{"compound": "Nb2AsP", "space_group": "Pc", "system": "applied [100]–[010] shear of +3.6%", "method": "DFT (r2SCAN)", "energy relative to the unstrained cell [meV/atom]": 5.896, "shear stress [GPa]": 2.986}
{"compound": "Zr4GeSb7", "space_group": "Pm", "method": "DFT (r2SCAN)", "volume [Å³/atom]": 23.5}
{"compound": "SrMgP3O2N5", "space_group": "P2_1/c", "system": "Mn_Mg center", "method": "r2SCAN with HSE06 band edges", "zero phonon line (electron capture at charge +1) [eV]": 4.16, "relaxation energy (electron capture at charge +1) [eV]": 1.08, "mean phonon energy (electron capture at charge +1) [meV]": 84, "lower bound on the Huang Rhys factor (electron capture at charge +1)": 12.8, "classical barrier to nonradiative capture (electron capture at charge +1) [eV]": 2.21, "emission peak if radiative (electron capture at charge +1) [eV]": 3.08}
{"compound": "NiOsF6", "space_group": "R-3", "method": "r2SCAN+U", "energy above hull [meV/atom]": 8, "density [g/cm³]": 6.13, "formation energy with spin-orbit coupling [eV/atom]": -2.045}
{"compound": "hexagonal Pd2Ge (10-10)/tetragonal CuAlS2 (101)", "method": "r2SCAN+rVV10", "shortest distance across [Å]": 2.40}
{"compound": "KCr2O4", "space_group": "P2/m", "method": "hybrid DFT (HSE06)", "computed band gap [eV]": 0.50}
{"compound": "Ga5RuO4", "space_group": "P-42m", "method": "DFT (r2SCAN)", "density [g/cm³]": 6.18, "energy above competing phases [meV/atom]": 321, "cohesive energy [eV/atom]": 4.40, "states at Fermi level [per eV per atom]": 0.23}
{"compound": "SrCaCu2Ga2", "space_group": "P-3m1", "method": "DFT (r2SCAN)", "unscreened plasma energy of free electrons [eV]": 5.43, "least unscreened plasma energy over polarisations [eV]": 3.87, "lowest plasmon [eV]": 3.36, "width of clear window above plasmon [eV]": 0.00, "plasmonic quality −ε1/ε2 at 633 nm": 1.6, "sunlight absorbed by an opaque piece [%]": 29}